DFT results

orthorhombic SrPdCu2 (Pmmn) / r2SCAN / worst-axis ρ0λ: 33.9 ×10⁻¹⁶ Ω m²
wurtzite CdSe, under uniaxial strain of -1.2% in the [1-100] direction / OFR2 / mh* (harmonic average over directions): 0.227 m_0 / strain energy: 0.235 meV atom⁻¹ / applied uniaxial stress (σ > 0 for tension): -0.471 GPa; vs lab value: unstrained CdSe (P63mc): hole mass = 0.6 m_e (density-of-states)
tetragonal Ca5Ge3 (I4/mcm) / r2SCAN+SOC (remark: The undoped crystal's own electrons and holes change the coefficient by 10 μV/K or more up to 10²¹ per cm³ at 300 K, up to 10²¹ at 600 K and up to 10²¹ at 900 K, and the second set's often at heavier doping and lower temperature too. Those values, of which some even have their sign reversed, hang on the overlap, and on giving electrons and holes the same relaxation time. r2SCAN can close a real gap. HSE06 gives these bands no gap) / intrinsic Seebeck coefficient along the a axis at 300 K: -33 μV K⁻¹ / intrinsic Seebeck coefficient along the a axis at 600 K: -59 μV K⁻¹ / intrinsic Seebeck coefficient along the a axis at 900 K: -71 μV K⁻¹ / undoped c-axis Seebeck coefficient at 300 K: 48 μV K⁻¹ / undoped c-axis Seebeck coefficient at 600 K: 54 μV K⁻¹ / undoped c-axis Seebeck coefficient at 900 K: 58 μV K⁻¹
orthorhombic Nb2Cu3 (Immm) / vdW-DF2 / E_f: 0.09 eV/atom